Calculated properties

r²SCAN with HSE06's shift run on a-In-Al-Sn-O (cation ratio In:Al:Sn = 60:22:18) (remark: a learned potential made the glass) finished: n (λ = 633 nm) = 2.037
DFT (PBEsol) run on lithium lanthanum arsenide (Li3LaAs2) (P-3m1), (10-10)-oriented surface, 18.7 Å film finished: VBM depth below vacuum = 3.93 eV
rVV10 run on orthorhombic bismuth(III) sulfide (remark: without LO-TO splitting) finished: highest Γ-point phonon frequency = 279 cm^-1
r²SCAN with HSE06 band edges run on palmierite-type barium orthovanadate, N replacing O (N_O), site 6c at 0 0 0.33 (remark: further charges may be stable) finished: charge-state transition level (3+/2+) referenced to the VBM = 1.59 eV, charge-state transition level (3+/2+) under the CBM = 3.79 eV, charge-state transition level (2+/+) referenced to the VBM = 1.79 eV, charge-state transition level (2+/+) under the CBM = 3.59 eV, charge-state transition level (+/0) referenced to the VBM = 2.31 eV, charge-state transition level (+/0) under the CBM = 3.07 eV
r²SCAN+rVV10 run on amorphous Zr56Zn35Al9 oxide (remark: a learned potential made the glass) finished: mass density = 5.334 g/cm³, Young's modulus of elasticity = 124.854 GPa, mean cation coordination number = 5.522, mean bond length ⟨d⟩ = 2.065 angstrom, formation energy E_f = -3.046 eV atom⁻¹
r²SCAN with HSE06 band edges run on yttrium scandium nitride (YSc5N6) (C2/m), missing N atom (VN), site 4i at 0.26 0 0.74, in the growth that favours it most (remark: further charges may be stable; Its formation energy is below zero at every Fermi level, so either the crystal takes up this defect in bulk, or a competing phase that would limit it isn't listed) finished: energy of formation for net charge +3 with the electron chemical potential at the VBM = -2.56 eV, energy of formation for net charge +2 with the electron chemical potential at the VBM = -2.44 eV
r2SCAN meta-GGA run on copper niobium vanadium selenide (Cu6NbVSe8) (P-42m) finished: Pugh's ratio B/G = 1.60, longitudinal sound velocity vL = 3.63 km s⁻¹, transverse speed of sound = 2.12 km s⁻¹, mean sound velocity vm = 2.35 km s⁻¹, T_Debye = 249 K, minimum lattice thermal conductivity κ_min = 0.55 W/(m K)
r²SCAN with HSE06 band edges run on Cu2ZnSiSe2S2 (C2), missing Zn atom (VZn) (remark: further charges may be stable) finished: charge-state transition level (−/2−) referenced to the VBM = 0.38 eV, charge-state transition level (−/2−) under the CBM = 1.67 eV